Simulation summary

Task: estimate the DFT-r2SCAN result for Ti2TaC (P21/m).
Answer: unit cell volume 461.8 Å³, number of atoms in the cell 32 and volume per atom 14.43 Å³

Task: estimate the r2SCAN0 result for MgSc<sub>2</sub>Se<sub>4</sub> spinel.
Answer: unit cell volume (Z = 8) 1385 Å³

Q: What does SCAN give for CdPd<sub>2</sub>Zn (Fm-3m)?
A: The unit cell volume is 246.1 Å³ and the number of formula units Z is 4.

Task: estimate the DFT-r2SCAN result for Sc<sub>6</sub>Ni<sub>3</sub>Zn<sub>3</sub>BC<sub>2</sub> (C2/m).
Answer: unit cell volume 465.1 Å³ and number of atoms in the cell 30

Task: estimate the r2SCAN+rVV10 result for Be<sub>9</sub>Te<sub>6</sub>Se<sub>2</sub>Br<sub>2</sub> (P222).
Answer: unit cell volume (Z = 4) 1649 Å³ and volume per atom 21.70 Å³

Q: What does DFT-r2SCAN give for ScSeF (P6<sub>3</sub>/mmc)?
A: The unit cell volume is 95.57 Å³ and the number of atoms in the cell is 6.

Q: What does DFT-PBEsol give for TaV<sub>5</sub> (P2/m)?
A: The unit cell volume is 82.76 Å³ and the number of atoms in the cell is 6.

Task: estimate the DFT-r2SCAN result for YCuSi (P4/nmm).
Answer: unit cell volume 109.9 Å³ and number of formula units Z 2

Task: estimate the DFT-HSE06 result for In<sub>2</sub>BP<sub>2</sub>Sb (P3m1).
Answer: unit cell volume (6 atoms) 141.4 Å³

Q: What does HSEsol give for Cs<sub>20</sub>RhAs<sub>3</sub>S<sub>16</sub>F<sub>8</sub> (Amm2)?
A: The unit cell volume is 3373 Å³ and the number of formula units Z is 2.

Q: What does DFT-HSE06 give for K<sub>2</sub>Ca<sub>2</sub>I<sub>5</sub>Br (P1)?
A: The unit cell volume is 445.3 Å³, the number of formula units Z is 1 and the volume per atom is 44.53 Å³.

Task: estimate the DFT-r2SCAN result for Sc<sub>3</sub>GaO<sub>6</sub> (Cmc2<sub>1</sub>).
Answer: unit cell volume (40 atoms) 441.6 Å³

Task: estimate the PET-OMat-S (machine-learned potential) result for LiLaTi2O6 (I-42m).
Answer: unit cell volume (20 atoms) 230.4 Å³

Q: What does DFT (LDA) give for TaNb<sub>2</sub>C<sub>3</sub> (Immm)?
A: The unit cell volume is 129.8 Å³ and the number of formula units Z is 2.

Q: What does PET-OMat-S (machine-learned potential) give for NiAl (Pnma)?
A: The unit cell volume (Z = 4) is 97.86 Å³ and the volume per atom is 12.23 Å³.

Q: What does DFT-PBEsol give for ScAlN<sub>2</sub> (P3m1)?
A: The unit cell volume is 49.06 Å³ and the number of atoms in the cell is 4.

Task: estimate the r2SCAN+U+rVV10 result for alpha-Gd<sub>2</sub>Mo<sub>3</sub>O<sub>12</sub>.
Answer: unit cell volume 919.4 Å³ and number of atoms in the cell 68

Q: What does DFT-r2SCAN give for TiRu<sub>5</sub>Si<sub>4</sub> (P4/mmm)?
A: The unit cell volume is 127.5 Å³ and the number of formula units Z is 1.

Q: What does MACE-MPA-0 (machine-learned potential) give for CdSeO<sub>3</sub> (Pnma)?
A: The unit cell volume is 284.6 Å³ and the number of formula units Z is 4.

Q: What does r2SCAN+D4 give for rhombohedral perovskite HgTiO<sub>3</sub> (R3c)?
A: The unit cell volume (hexagonal axes) is 342.9 Å³, the number of atoms in the cell is 30 and the volume per atom is 11.43 Å³.

Q: What does r2SCAN+D3(BJ) give for YVGe (P4/nmm)?
A: The unit cell volume (Z = 2) is 114.6 Å³.

Q: What does DFT-PBE give for VC (Immm)?
A: The unit cell volume is 36.03 Å³, the number of atoms in the cell is 4 and the volume per atom is 9.007 Å³.

Q: What does DFT-PBEsol give for YAl<sub>3</sub>N<sub>4</sub> (R-3m)?
A: The unit cell volume (hexagonal axes) is 234.3 Å³, the number of atoms in the cell is 24 and the volume per atom is 9.763 Å³.

Task: estimate the DFT-r2SCAN result for SrRuIrSn<sub>2</sub> (P4/nmm).
Answer: unit cell volume (10 atoms) 224.1 Å³ and volume per atom 22.41 Å³